First-principles data

CrW3S8 (P-6m2), Cr 2p core level, reference: chromium, in space group 229 / r2SCAN meta-GGA / binding energy relative to the Fermi level 574.11 eV / core-level shift -0.15 eV / initial-state component of the XPS chemical shift 0.01 eV / core-level shift due to final-state effects -0.15 eV
Rb3ReO5 (P-1, No. 2) / r2SCAN0 / decomposition energy (negative if stable) 36 meV/atom
Mn3AlTe6 (Pm, No. 6) / r2SCAN+rVV10 / stiffness matrix element C46 1.9 GPa
double perovskite La2CoPtO6, spin-unpolarized / DFT (PBEsol) / atomic volume 12.0 Å^3/atom
Ti3NbMoAl (I4/mmm, No. 139) / HISS / calculated band-gap energy 0.00 eV
Ag3TaSe2S2 (Cmm2, No. 35), electrons / HSE06 with spin–orbit coupling / largest ratio of power factor to scattering time at room temperature 15 ×10¹⁰ W/(m K² s) / largest ratio of power factor to scattering time at 600 K 25 ×10¹⁰ W/(m K² s) / largest ratio of power factor to scattering time at 900 K 26 ×10¹⁰ W/(m K² s)
ZrTiC (Pmmn) / r2SCAN meta-GGA / Zr 4d orbital occupancy per atom 3.0 / mean energy of the filled zirconium 4d states measured from the Fermi level -1.83 eV / Ti 3d orbital occupancy per atom 2.7 / mean energy of the filled titanium 3d states measured from the Fermi level -2.29 eV / C 2p orbital occupancy per atom 3.3 / mean energy of the filled carbon 2p states measured from the Fermi level -3.35 eV
LaCrSbO6 (Cc, No. 9) / r2SCAN+U / bulk elastic modulus 143 GPa